Task: estimate the r2SCAN+rVV10 result for the CsCl-type NdCd(100)/cubic BaO(100) interface (remark: this method failed a lab check: work of separation).
Answer: work of separation 1.50 J/m²

Task: estimate the r2SCAN+rVV10 result for the monoclinic TaAs2(20-1)/cubic TiN(100) interface.
Answer: work of separation 1.40 J/m², shortest distance across 2.72 Å and contact potential 2.49 eV